- Ga$_7$N$_3$Sb$_4$ (R3): PET-OMat-S (machine-learned potential) (remark: without LO-TO splitting) ω$_{max}$(Γ) 474 cm^-1
- SnGe8Pb3 (Pmm2): HSE06 volume 28.2 Å³/atom
- C17H10N2O4 (P-1): r²SCAN+rVV10 shifted to the HSE06 gap long-wavelength index of refraction 1.81, high-frequency dielectric constant 3.28, refractive index at 589 nm 1.87, optical birefringence (λ → ∞) 0.265, birefringence Δn at 589 nm 0.294, Abbe number 18
- VFeIrPt (Pmmm): r2SCAN 450 nm reflectance 65 %, 550 nm reflectance 64 %, 633 nm reflectance 64 %, 650 nm reflectance 63 %
- FePd$_2$Cu$_2$ (C2/m): r2SCAN elastic modulus c$_{46}$ -11.5 GPa
- Y$_3$Pd$_5$ (Cmcm): r2SCAN elastic modulus c$_{44}$ 11.5 GPa, elastic modulus c$_{55}$ 30.2 GPa, elastic modulus c$_{66}$ 27.9 GPa
- RbFeP2O7 (P21/c): r²SCAN+U EFG tensor eigenvalue V$_{zz}$ for Rb -3.60 ×10²¹ V/m², asymmetry parameter of the electric field gradient at Rb 0.54, absolute value of eQV_zz/h at the rubidium nucleus 11.6 MHz, highest zero-field quadrupole resonance frequency of the Rb nuclei 6.09 MHz, EFG tensor eigenvalue V$_{zz}$ for Fe 1.07 ×10²¹ V/m², asymmetry parameter of the electric field gradient at Fe 0.31
- MgGaAlSe3Te (P1): PET-MAD-S 1.6 (machine-learned potential) lowest zone-center optical phonon frequency (negative if imaginary) 73.95 cm^-1
- Fe$_2$CoGe (P4/mmm), +0.5% (100) biaxial strain: r2SCAN (remark: without LO-TO splitting) ω$_{max}$(Γ) 278 cm^-1
- MnPt2O6 (P-31m): r2SCAN net magnetization 0.00 μB per atom
- C7H8N4Te (P21), at 3 GPa: rVV10 hole effective mass (harmonic mean over directions) 1.619 m_0
- Sc$_4$SbS$_2$ (Cmcm): r2SCAN imaginary dielectric function ε$_2$ (interband only) at 3 eV 6.1, imaginary dielectric function ε$_2$ (interband only) at 5 eV 6.1